DFT results

| crystal | space group | functional | result |
|---|---|---|---|
| La₃Co | Pnma, orthorhombic | DFT-r2SCAN | volume of the unit cell (16 atoms) 479.0 Å³ |
| Co₂InGe₂ | P3̄m1, trigonal | DFT-HSE06 | volume of the unit cell 74.50 Å³; number of formula units Z 1; volume per atom 14.90 Å³ |
| PtSiSe2TeS | Cm | MACE-MPA-0+D3(BJ) (machine-learned potential) | volume of the unit cell (12 atoms) 258.0 Å³; volume per atom 21.50 Å³ |
| CaSO₃ | P2₁/c, monoclinic | DFT-PBEsol | volume of the unit cell 259.1 Å³; number of formula units Z 4 |
| AcTe | Fm3̄m, cubic | DFT (LDA) | volume of the unit cell (Z = 4) 281.8 Å³ |
| Li4Mn3CrO8 | R-3m | r²SCAN+rVV10 | volume of the unit cell (hexagonal axes, Z = 3) 422.9 Å³; volume per atom 8.810 Å³ |
| 1T-ZrTe₂ | - | DFT-PBE | volume of the unit cell (3 atoms) 96.57 Å³; volume per atom 32.19 Å³ |
| K2NiF4-type Sr₂VO₄ | - | DFT-r2SCAN | volume of the unit cell (Z = 2) 183.9 Å³ |
| IrPdCo2Ge4 | Pm | PET-OMat-S (machine-learned potential) | volume of the unit cell 119.3 Å³; number of atoms in the cell 8 |
| scheelite-type CaMoO₄ | I4₁/a, tetragonal | DFT-r2SCAN | volume of the unit cell 312.4 Å³; number of formula units Z 4; volume per atom 13.02 Å³ |
| TiCuGa | Imma | DFT-r2SCAN | volume of the unit cell (12 atoms) 170.9 Å³; volume per atom 14.24 Å³ |
| CsPt₃O₆ | Cmcm, orthorhombic | DFT-r2SCAN | volume of the unit cell 713.2 Å³; number of atoms in the cell 40; volume per atom 17.83 Å³ |